DFT results

| Compound | Symmetry | Theory | Result | experiment |
|---|---|---|---|---|
| YMgPt$_{4}$Ga$_{2}$ | R-3m, no. 166 | r2SCAN | energy above hull (E$_{hull}$) 91 meV atom⁻¹; atomization energy per atom 5.19 eV per atom; density of states at the Fermi energy 0.42 per eV per atom; bare Sommerfeld coefficient 8.00 mJ/(mol K²); theoretical density 12.61 g/cm3; ΔH$_{f}$ (incl. SOC) -0.871 eV per atom | - |
| Mg3Rh5B2 | P4/mbm | r2SCAN | energy above hull (E$_{hull}$) 0.0 meV atom⁻¹; atomization energy per atom 5.07 eV per atom; density of states at the Fermi energy 0.29 per eV per atom; bare Sommerfeld coefficient 6.8 mJ/(mol K²); theoretical density 7.78 g/cm3 | - |
| Hf$_{2}$Co$_{3}$Zn | R-3m, no. 166 | r2SCAN | energy above hull (E$_{hull}$) 63 meV atom⁻¹; atomization energy per atom 4.97 eV per atom; density of states at the Fermi energy 0.80 per eV per atom; bare Sommerfeld coefficient 11.40 mJ/(mol K²); theoretical density 11.58 g/cm3; ΔH$_{f}$ (incl. SOC) -0.244 eV per atom | - |
| TbCr$_{2}$Si$_{2}$ | I4/mmm, no. 139 | r2SCAN | energy above hull (E$_{hull}$) 0.0 meV atom⁻¹; density of states at the Fermi energy 0.42 per eV per atom; bare Sommerfeld coefficient 4.95 mJ/(mol K²); theoretical density 6.23 g/cm3; net magnetisation without the 4f contribution 0.00 μB per formula unit | - |
| Y$_{11}$Au$_{4}$Al$_{9}$ | Cmmm, no. 65 | r2SCAN | energy above hull (E$_{hull}$) 54 meV atom⁻¹; atomization energy per atom 4.42 eV per atom; density of states at the Fermi energy 0.53 per eV per atom; bare Sommerfeld coefficient 30.0 mJ/(mol K²); theoretical density 6.01 g/cm3; ΔH$_{f}$ (incl. SOC) -0.630 eV per atom | - |
| Hf2Ga | P63/mmc | r2SCAN | energy above hull (E$_{hull}$) 99 meV atom⁻¹; atomization energy per atom 5.55 eV per atom; density of states at the Fermi energy 0.88 per eV per atom; bare Sommerfeld coefficient 6.18 mJ/(mol K²); theoretical density 12.3 g/cm3; ΔH$_{f}$ (incl. SOC) -0.366 eV per atom | - |
| Ni$_{2}$SnSe$_{3}$ | R-3m, no. 166 | r2SCAN+rVV10 | energy above hull (E$_{hull}$) 94 meV atom⁻¹; atomization energy per atom 3.87 eV per atom; density of states at the Fermi energy 0.42 per eV per atom; bare Sommerfeld coefficient 5.94 mJ/(mol K²); theoretical density 6.80 g/cm3; ΔH$_{f}$ (incl. SOC) -0.302 eV per atom | - |
| LaMg$_{5}$In$_{7}$ | Imm2, no. 44 | r2SCAN | energy above hull (E$_{hull}$) 38 meV atom⁻¹; atomization energy per atom 2.49 eV per atom; density of states at the Fermi energy 0.38 per eV per atom; bare Sommerfeld coefficient 11.4 mJ/(mol K²); theoretical density 5.56 g/cm3 | - |
| La3CuGe2 | Pnma | r2SCAN | energy above hull (E$_{hull}$) 28 meV atom⁻¹; atomization energy per atom 4.67 eV per atom; density of states at the Fermi energy 0.42 per eV per atom; bare Sommerfeld coefficient 5.88 mJ/(mol K²); theoretical density 6.44 g/cm3 | - |
| Zr$_{3}$TaN$_{4}$ | R-3m, no. 166 | r2SCAN | energy above hull (E$_{hull}$) 98 meV atom⁻¹; atomization energy per atom 7.23 eV per atom; density of states at the Fermi energy 0.34 per eV per atom; bare Sommerfeld coefficient 6.48 mJ/(mol K²); theoretical density 9.10 g/cm3; ΔH$_{f}$ (incl. SOC) -1.703 eV per atom | - |
| Gd$_{3}$Ni$_{6}$Si$_{2}$ | Im-3m, no. 229 | r2SCAN | energy above hull (E$_{hull}$) 0.0 meV atom⁻¹; atomization energy per atom 5.07 eV per atom; density of states at the Fermi energy 0.32 per eV per atom; bare Sommerfeld coefficient 8.4 mJ/(mol K²); theoretical density 8.69 g/cm3 | - |
| Ba8IrPt2Ag | P2/m | r2SCAN | energy above hull (E$_{hull}$) 21 meV atom⁻¹; atomization energy per atom 3.60 eV per atom; density of states at the Fermi energy 0.34 per eV per atom; bare Sommerfeld coefficient 9.7 mJ/(mol K²); theoretical density 5.54 g/cm3; ΔH$_{f}$ (incl. SOC) -0.428 eV per atom | - |
| sulphotsumoite (Bi$_{3}$Te$_{2}$S) | - | r2SCAN+rVV10 | energy above hull (E$_{hull}$) 53 meV atom⁻¹; atomization energy per atom 2.85 eV per atom; density of states at the Fermi energy 0.03 per eV per atom; bare Sommerfeld coefficient 0.36 mJ/(mol K²); theoretical density 7.82 g/cm3; ΔH$_{f}$ (incl. SOC) -0.157 eV per atom | density = 8.13 g/cm³ (sulphotsumoite, calculated from cell, X-ray) |
| ScRu$_{5}$Ga$_{4}$ | P4/mmm, no. 123 | r2SCAN | energy above hull (E$_{hull}$) 70 meV atom⁻¹; atomization energy per atom 5.05 eV per atom; density of states at the Fermi energy 0.90 per eV per atom; bare Sommerfeld coefficient 21.2 mJ/(mol K²); theoretical density 9.79 g/cm3 | - |
| CrTi$_{3}$Te$_{6}$ | R-3, no. 148 | r2SCAN | energy above hull (E$_{hull}$) 12 meV atom⁻¹; atomization energy per atom 3.87 eV per atom; density of states at the Fermi energy 0.57 per eV per atom; bare Sommerfeld coefficient 13.5 mJ/(mol K²); theoretical density 6.09 g/cm3; ΔH$_{f}$ (incl. SOC) -0.752 eV per atom | - |
| Rb$_{4}$PuO$_{4}$ | C2/m, no. 12 | r2SCAN+rVV10 | energy above hull (E$_{hull}$) 2 meV atom⁻¹; atomization energy per atom 4.11 eV per atom; density of states at the Fermi energy 0.10 per eV per atom; bare Sommerfeld coefficient 2.07 mJ/(mol K²); theoretical density 4.33 g/cm3; ΔH$_{f}$ (incl. SOC) -2.096 eV per atom | - |